DFT results

tetragonal B1 Co1 in I4_1/amd, no. 141 by PBEsol+DMFT → electronic heat capacity coefficient γ 4.208 mJ/(mol K²) [observed: B1 Co1 (Pnma): Sommerfeld coefficient = 0.66 mJ/(mol K²)]
rhombohedral Au3 Ga7 In1 in R-3c, no. 167 by r2SCAN → energy above hull 83 meV/atom, cohesive energy 3.07 eV/atom, states at Fermi level 0.37 per eV per atom, unenhanced Sommerfeld coefficient 9.7 mJ/(mol K²), density 9.57 g/cm³, formation energy with spin-orbit coupling -0.129 eV/atom
orthorhombic O8 Ti1 Zr5 in Cmmm, no. 65 by PBEsol+DMFT → electronic heat capacity coefficient γ 10.44 mJ/(mol K²)
tetragonal Al2 P1 Sb1 in P-4m2, no. 115 by r2SCAN+rVV10 → isochoric heat capacity (50 K) 20.4 J/(mol K), isochoric heat capacity (100 K) 44.0 J/(mol K), isochoric heat capacity (200 K) 74.8 J/(mol K), isochoric heat capacity (298 K) 86.8 J/(mol K), isochoric heat capacity (600 K) 96.4 J/(mol K), isochoric heat capacity (1000 K) 98.4 J/(mol K)